r2SCAN predicts that Ba3Ag2Ga2 (C2/m) has a dNN(Ga–Ga) of 2.56 angstrom, a dNN(Ag–Ga) of 2.87 angstrom, a dNN(Ba–Ag) of 3.36 angstrom and a dNN(Ba–Ga) of 3.44 angstrom.
r2SCAN predicts that the Y-Pt-Au compound Y2PtAu (Fm-3m) has a dNN(Y–Au) of 3.06 angstrom and a dNN(Y–Pt) of 3.06 angstrom.
r2SCAN gives ZrCu6Al6 (Immm) a dNN(Cu–Cu) of 2.47 angstrom, a dNN(Cu–Al) of 2.51 angstrom and a dNN(Zr–Al) of 2.89 angstrom.
r2SCAN gives ordered Ba2Mg0.5Zn0.5 (P4/mmm) a dNN(Ba–Zn) of 3.54 angstrom and a dNN(Ba–Mg) of 3.73 angstrom.
r2SCAN+rVV10 gives PdSe2Br6 (P-1) a dNN(Se–Br) of 2.33 angstrom, a dNN(Pd–Se) of 2.41 angstrom and a dNN(Pd–Br) of 2.46 angstrom.
r2SCAN+rVV10 gives the gold gallium selenide AuGa2Se4 (P-42m) a dNN(Ga–Se) of 2.41 angstrom and a dNN(Au–Se) of 2.56 angstrom.
r2SCAN predicts that Er-124 (Cu4ErBa2O8) has a dNN(Cu–O) of 1.82 angstrom, a dNN(Er–O) of 2.37 angstrom and a dNN(Ba–O) of 2.73 angstrom.
r2SCAN+U+rVV10 predicts that AgFeCl3 (C2/m) has a dNN(Fe–Cl) of 2.38 angstrom and a dNN(Ag–Cl) of 2.55 angstrom.
r2SCAN predicts that the strontium iridium boride SrIr4B4 (P4_2/n) has a dNN(B–B) of 1.88 angstrom, a dNN(Ir–B) of 2.11 angstrom and a dNN(Sr–B) of 2.92 angstrom.
r2SCAN gives Ta6MgC3S6 (C2/m) a dNN(Ta–C) of 2.22 angstrom, a dNN(Ta–S) of 2.51 angstrom and a dNN(Mg–S) of 2.55 angstrom.
r2SCAN+rVV10 gives the thallium holmium iodide Tl3HoI6 (C2) a dNN(Ho–I) of 3.01 angstrom and a dNN(Tl–I) of 3.38 angstrom.
r2SCAN gives Rb3SrMg2F9 (P-3m1) a dNN(Mg–F) of 1.98 angstrom, a dNN(Sr–F) of 2.36 angstrom and a dNN(Rb–F) of 2.96 angstrom.
r2SCAN predicts that Sc2MnRu3 (P63/mmc) has a dNN(Ru–Ru) of 2.52 angstrom, a dNN(Mn–Ru) of 2.57 angstrom and a dNN(Sc–Sc) of 2.98 angstrom.
r2SCAN+rVV10 gives the calcium lanthanum telluride CaLa2Te3 (Immm) a dNN(Ca–Te) of 3.14 angstrom and a dNN(La–Te) of 3.22 angstrom.
r2SCAN predicts that Sc4ZrRh (C2/m) has a dNN(Sc–Rh) of 2.66 angstrom and a dNN(Sc–Zr) of 3.11 angstrom.
r2SCAN+rVV10 gives the rubidium silver scandium telluride RbAg2Sc3Te6 (C2/m) a dNN(Ag–Te) of 2.77 angstrom, a dNN(Sc–Te) of 2.86 angstrom and a dNN(Rb–Te) of 3.84 angstrom.